DFT results

Sc3Ni4Sn2 [P-3m1] by r²SCAN -> ⟨ε_2^inter⟩ (800–2500 nm) 32
Sc2Pt2Pd2ZnCd [P-4m2], 1 + 1 superlattice by GGA-PBEsol -> D(E) averaged from about 0.4 eV below to about 0.4 eV above E_F 0.397 states/eV per atom
tetragonal MgIn₂GeN₄ [I4̄2m, tetragonal] by r²SCAN -> highest infrared-active longitudinal optical mode frequency 722 cm-1
orthorhombic La₃PdAu₂ [Cmmm, orthorhombic] by r²SCAN -> La 5d contribution to N(E_F) in states per eV per La atom 0.97, La 4f contribution to N(E_F) in states per eV per La atom 0.13, Pd 4d contribution to N(E_F) in states per eV per Pd atom 0.18, Au 5d contribution to N(E_F) in states per eV per Au atom 0.11
rock-salt YBi [Fm3̄m, cubic] by the Boltzmann equation for a metal (r2SCAN, scaled by Ziman's formula, with PBEsol's spin-orbit correction) -> Ziman resistivity ρ_e-ph at T = 77 K (r²SCAN plus SOC correction, if any) 6.01 μΩ·cm
rock-salt PbSe [Fm3̄m, cubic], +3.6% shear strain between [001] and [110] by GGA-PBEsol -> elastic strain energy 2.012 meV/atom, σ_shear 0.632 GPa
Rh5CuGa6 [Immm] by r²SCAN -> elastic shear modulus 41.2 GPa, Young's modulus (Y) 115 GPa, Poisson's ratio 0.40, volumetric mass density 10.2 g/cm³, bulk modulus B 191 GPa, Ranganathan–Ostoja-Starzewski anisotropy index 6.4
rhombohedral Ba₂Ir₃Pt [R3̄m, rhombohedral] by SevenNet-0 (machine-learned potential) -> G_VRH 40.53 GPa, aggregate Young's modulus Y (VRH) 110.2 GPa, elastic modulus C11 184.2 GPa, elastic modulus C12 110.6 GPa, elastic modulus C13 98.01 GPa, elastic modulus C33 191.3 GPa
film of TiO₂(112) (I4₁/amd) on Ba₂TiSi₂O₈(100) by r2SCAN+rVV10 with HSE06 band edges -> ΔE_v (TiO₂ relative to Ba₂TiSi₂O₈) 1.26 eV, ΔE_c (TiO₂ relative to Ba₂TiSi₂O₈) -1.01 eV
orthorhombic La₄CBiSb [Cmcm, orthorhombic] by r2SCAN+rVV10 -> Sb 5p contribution to N(E_F) in states per eV per Sb atom 0.087
tetragonal Cs₂CdCrCl₆ [I4/mmm, tetragonal] by r2SCAN+U+rVV10 -> depth of the other spin channel's band edge below the valence band maximum 2.24 eV, opposite-spin conduction band edge above the CBM 1.20 eV
hexagonal InTa₇O₁₉ [P6̄c2, hexagonal] by r²SCAN -> hull distance 32 meV/atom, E_coh 7.11 eV per atom, volumetric mass density 8.43 g/cm³, E_form (SOC) -2.951 eV per atom